Computed values

Y2ZnAl2 (P4/mbm) by r²SCAN → ΔHf -0.4 eV atom⁻¹
Sr2Cu(OH)6 (P21/c), double counting: following, kelvin: 600 by r²SCAN+DMFT at 600 K → percentage of magnetic-ion-derived states at the poorer edge of the DMFT gap Eg, reported as 0 if Eg is zero or set by a wide band 40 %
BaGeSi3O9 (P-6c2), Sb substituting for Ge (Sb_Ge) by HSE → (+/-) defect level above the top of the valence band 4.50 eV, (+/-) defect level below the bottom of the conduction band 1.50 eV
Ti2PTe2 (R-3m) by r²SCAN+rVV10 → maximum ρλ over the transport axes 88.8 ×10⁻¹⁶ Ω m²
a-Zr33.33O66.67 (at.%), Co interstitial defect (Co_i) by HSE (remark: this method missed its lab check; a learned potential made the glass) → standard deviation of the site distribution of vertical levels for the +3 to +2 transition, referenced to the valence band top 0.44 eV, standard deviation of the site distribution of vertical levels for the +2 to +1 transition, referenced to the valence band top 0.29 eV, standard deviation of the site distribution of vertical levels for the +1 to +2 transition, referenced to the valence band top 0.25 eV, standard deviation of the site distribution of vertical levels for the 0 to +1 transition, referenced to the valence band top 0.34 eV
Ti4Mn3Ga (P4/mmm) by r²SCAN → ΔHf -0.2 eV atom⁻¹
CrAl3 (I4/mmm), +1% uniaxial strain along [001] by HSE (remark: not the ground state) → DOS near EF (about ±0.2 eV) 0.232 states/eV per atom, degree of spin polarisation around EF -26.81 %, max. atomic spin moment ms 3.145 μB
Dy3WO6(BO3) (P63) by r²SCAN → largest electro-optic tensor element rij 1.69 pm/V, largest product of the cubed refractive index and the Pockels coefficient 14.5 pm/V, maximum electro-optic figure of merit n³r/ε (ε along the field) 0.92 pm/V
Rb3PuF6 (P21/c) by r²SCAN+U → hull distance 32 meV/atom, crystal density 4.66 g cm⁻³
KRuP (P4/nmm) by r²SCAN+rVV10 → main component Vzz of the EFG tensor at K -1.00 ×10²¹ V/m², EFG asymmetry parameter η at the K site 0.00, modulus of the potassium nuclear quadrupole coupling e²Qq/h 1.45 MHz, K NQR frequency ν_NQR (highest line) 0.727 MHz, main component Vzz of the EFG tensor at Ru 6.93 ×10²¹ V/m², EFG asymmetry parameter η at the Ru site 0.00
BaSrZn4 (Imm2) by r²SCAN → wavelength of the dip in R(λ) 720 nm, reflectance at the dip minimum 52 %
VAu2 (Cmcm) by GGA-PBEsol → DOS near EF (about ±0.4 eV) 0.947 states/eV per atom, max. atomic spin moment ms 1.797 μB
Zr2Ni2InSb (001) (I-42d), terminated by 2 Ni, with Zr2InSb beneath, from the bulk band edges by HSE → surface ionization energy 4.4 eV
Ag2AlBTe2Se2 (C2) by r²SCAN → direction-averaged optical dielectric constant 7.929, static refractive index n(0) averaged over directions 2.816
La4Ir2F (Fd-3m) by r²SCAN → G 20.0 GPa, Young's modulus (Y) 53.3 GPa, Poisson coefficient 0.33, crystal density 7.87 g cm⁻³, B 53.2 GPa, elastic anisotropy (universal index) 0.03
YAg4Sn3Te8 (11-23) (R-3m) by r²SCAN → surface energy γ 0.3 J/m2
C7H9NO (Pc) by r²SCAN+rVV10 → elastic stiffness C46 -2.6 GPa
Y3Mg3Rh2Cu (P-62m) by r²SCAN → density of states at the Fermi energy 0.65 per eV per atom
Ba2RhZn (R3m) by r²SCAN+rVV10 → G 5.5 GPa, Young's modulus (Y) 15.0 GPa, Poisson coefficient 0.37, crystal density 5.19 g cm⁻³, B 16.2 GPa, elastic anisotropy (universal index) 5.6
KNaB2Te2O10 (C2) by DD-r²SCANH with spin-orbit coupling → DD-r2SCANH minimum direct gap minus fundamental gap 0.00 eV
ordered BaGa1.5Al0.5 (Cm) by r²SCAN → reflectance at 450 nm 60 %, reflectance at 550 nm 58 %, reflectance at 633 nm 58 %, reflectance at 650 nm 58 %
filled skutterudite LaOs4As12 by r²SCAN → optical dielectric constant (real part, 633 nm) 20, imaginary relative permittivity (2nk) at 633 nm 13
Ba2NiPo3O12 (R-3m) by r²SCAN → ΔHf -1.3 eV atom⁻¹
NbVPt4 (Pmmm) by r²SCAN → Nb 4d partial density of states at the Fermi level per eV per Nb atom 0.68, V 3d partial density of states at the Fermi level per eV per V atom 0.85, Pt 5d partial density of states at the Fermi level per eV per Pt atom 0.24
TaFe3C (P4/mmm) by r²SCAN → crystal density 10.01 g cm⁻³, cohesive energy 6.08 eV atom⁻¹, total density of states (TDOS) at EF 0.394 per eV per atom
a-In11Ag7Te30Se52 by r²SCAN+rVV10 (remark: a learned potential made the glass; this method failed its lab check; its conductivities tend to be low) → kAF (T = 300 K) 0.157 W/(m·K), thermal diffusivity (300 K) 0.117 mm²/s
Au2TeS (Cm), holes by HSE06+SOC → Seebeck coefficient at 900 K and a carrier concentration of 1e+18 cm⁻³ -30 μV/K, Seebeck coefficient at 900 K and a carrier concentration of 1e+19 cm⁻³ -24 μV/K, Seebeck coefficient at 900 K and a carrier concentration of 1e+20 cm⁻³ 43 μV/K, Seebeck coefficient at 900 K and a carrier concentration of 1e+21 cm⁻³ 85 μV/K
ZrSiO4 (I41/amd), F on O's site by r²SCAN (remark: the host may rearrange around F_O(-1)) → (+/-) defect level above the top of the valence band 4.61 eV
TiPd4Zn3 (I4/mmm) by r²SCAN (remark: metallic, and in good metals electrons carry most of the heat) → Pugh's ratio B/G 2.69, longitudinal sound velocity 5.02 km s⁻¹, speed of sound (transverse waves) 2.50 km s⁻¹, average sound velocity 2.81 km s⁻¹, θD 344 K, theoretical minimum κL 0.95 W/(m·K)
V3Si4O10F2 (C2/m) by r²SCAN+rVV10 → ΔHf -2.9 eV atom⁻¹
SrMg6Zn6 (Immm) by r²SCAN → L* (CIELAB colour) 91, a* value 0.00, CIELAB b* (+ yellow, − blue) 0.00, C* 1
Ba2Mn2F11 (P32) by r²SCAN+U → cell volume per atom 15 Å³ per atom